Simulation summary

## amorphous Hf77Ti23 oxide
r2SCAN+rVV10 results
remark: a learned potential made the glass
harmonic cV at 500 K: 0.369 J/g·K
harmonic cV at 600 K: 0.382 J/g·K

## TiSn2S3Se3 (space group P3m1), on the lattice of ZrSn2S3Se3
r2SCAN+D3(BJ) results
remark: without LO-TO splitting
highest optical phonon frequency at Γ: 331 cm-1

## rhombohedral FeCuZn2 (space group R-3m)
r2SCAN results
zz component of the Zn electric-field-gradient tensor in its principal axis system: -3.69 ×10²¹ V/m²
Zn-site field-gradient asymmetry parameter: 0.00
absolute value of eQV_zz/h at the zinc nucleus: 10.9 MHz
frequency of the uppermost Zn NQR line: 3.27 MHz

## hexagonal LaIrGa (space group P-62m)
r2SCAN results
unscreened Drude plasma energy: 2.98 eV
unscreened plasma energy (minimum over polarisation directions): 2.86 eV
lowest bulk plasmon energy: 14.04 eV
solar absorptivity of the opaque material: 42 %
VLT (10 nm film): 24 %
spectral extent of optical hyperbolicity: 0.00 eV

## cubic boron nitride, (Si_B–C_B) defect complex
r2SCAN results
lowest energy found at a separation of 3.61 Å relative to the nearest-neighbor pair (charge state +2): -0.26 eV

## Mg2HfO4 (space group C2/m), F on O's site, site 4i at 0.16 0 0.32
r2SCAN with HSE06 band edges results
remark: further charges may be stable
(+/0) donor level above the valence band: 4.85 eV
donor ionization energy (+/0): 0.63 eV

## orthorhombic ScNiSn (space group Pnma)
r2SCAN results
mean phonon frequency ⟨ω⟩ for Sc atoms: 179 cm-1
mean phonon frequency ⟨ω⟩ for Ni atoms: 162 cm-1
mean phonon frequency ⟨ω⟩ for Sn atoms: 139 cm-1

## tetragonal RhIr3 (space group I4/mmm)
HSE06 results
computed band gap: 0.0 eV

## tetragonal V8Ir (space group I4/mmm)
r2SCAN results
magnetization M: 0.1 μB per atom

## orthorhombic BaCaMgSe3 (space group Cmcm)
r2SCAN+rVV10 results
volume: 28 A^3/atom

## NaSbO3/PbTiO3 on SrTiO3(001)
a dielectric-dependent hybrid+SOC results
remark: this method failed a lab check: barrier for electrons
Ec(PbTiO3) - Ec(NaSbO3): 1.06 eV

## rhombohedral TiMo6 (space group R-3m)
r2SCAN results
L* (CIELAB colour): 82
colour parameter a*: 0.00
b* (CIELAB color): 2
CIE 1976 a,b chroma: 2